First-principles data

CsLiCu2Br4 in No. 23; r²SCAN; unit cell volume: 516.9 Å³; number of atoms in the cell: 16
Mg2Y3Sc in No. 123; HSE06; unit cell volume: 170.9 Å³; number of formula units Z: 1
In2Ga3AlAs6 in P-4m2; r²SCAN; unit cell volume (12 atoms): 295.2 Å³; volume per atom: 24.60 Å³
LuBiC3N6 in R3; GGA-PBEsol; unit cell volume (hexagonal axes, 33 atoms): 537.9 Å³
silver hydride (AgH) in No. 186; GGA-PBE; unit cell volume (4 atoms): 46.38 Å³
K2PdAs2 in Cmcm; r²SCAN; unit cell volume: 564.0 Å³; number of formula units Z: 4
CaPb2Te3 in No. 71; r²SCAN; unit cell volume: 411.8 Å³; number of formula units Z: 2
La3IrSn3Ge2 in No. 189; r²SCAN; unit cell volume: 226.5 Å³; number of formula units Z: 1
Ta2V3Mn in No. 166; LDA; unit cell volume (hexagonal axes, 18 atoms): 248.1 Å³
Sr2CuO2Cl in No. 166; HSEsol; unit cell volume (hexagonal axes): 371.5 Å³; number of formula units Z: 3
W6Mo in C2/m; GGA-PBEsol; unit cell volume (14 atoms): 219.1 Å³; volume per atom: 15.65 Å³
ZrPtPd2 in No. 123; r²SCAN; unit cell volume (Z = 1): 64.27 Å³
LaRu3Si2 in No. 191; GGA-PBEsol; unit cell volume (6 atoms): 97.90 Å³
TiCu in No. 156; EAM (force field); unit cell volume: 152.9 Å³; number of atoms in the cell: 10
HfSn3O6 in No. 123; MACE-MPA-0 (machine-learned potential); unit cell volume: 139.4 Å³; number of atoms in the cell: 10
lanthanum bismuthide (LaBi) in No. 221; GGA-PBEsol; unit cell volume (Z = 1): 63.16 Å³; volume per atom: 31.58 Å³
InAu2Sb3 in No. 156; PET-OMAD-S (machine-learned potential); unit cell volume: 181.3 Å³; number of atoms in the cell: 6
TiNbAlC in No. 186; SevenNet-0 (machine-learned potential); unit cell volume: 114.9 Å³; number of atoms in the cell: 8
Hg2Ga2S3Se in No. 8; r²SCAN+rVV10; unit cell volume: 381.6 Å³; number of formula units Z: 2; volume per atom: 23.85 Å³
uranium trisilicide (USi3) in No. 221; MS2; unit cell volume: 62.84 Å³; number of atoms in the cell: 4
sodium triborate (NaB3O5) in No. 5; r²SCAN+rVV10; unit cell volume (18 atoms): 182.2 Å³
Ca2LaN2 in R-3m; vdW-DF-cx; unit cell volume (hexagonal axes, Z = 3): 324.9 Å³; volume per atom: 21.66 Å³
Ta2Co2GeSi in No. 122; r²SCAN; unit cell volume: 356.4 Å³; number of atoms in the cell: 24; volume per atom: 14.85 Å³
LaBiAl2O6 in P-3m1; SevenNet-0 (machine-learned potential); unit cell volume (Z = 1): 134.5 Å³
K4CePu3O12 in No. 12; r²SCAN+U; unit cell volume (40 atoms): 628.4 Å³
Al4Se3S in No. 8; r²SCAN+D3(BJ); unit cell volume: 384.9 Å³; number of formula units Z: 2; volume per atom: 24.05 Å³
Au6In5Bi in R32; r²SCAN+SOC; unit cell volume (hexagonal axes, 36 atoms): 819.7 Å³
Ag2YInTe4 in I-4; SevenNet-l3i5 (machine-learned potential); unit cell volume (Z = 2): 582.5 Å³
Sn4Si3GeO16 in Immm; MACE-MPA-0 (machine-learned potential); unit cell volume (48 atoms): 500.6 Å³
hexagonal close-packed nickel; GGA-PBE; unit cell volume (2 atoms): 21.80 Å³
KBaTa2O6 in No. 123; r²SCAN; unit cell volume: 132.2 Å³; number of atoms in the cell: 10
MgSnO2 in P4mm; MACE-MPA-0+D3(BJ) (machine-learned potential); unit cell volume: 68.53 Å³; number of formula units Z: 1; volume per atom: 17.13 Å³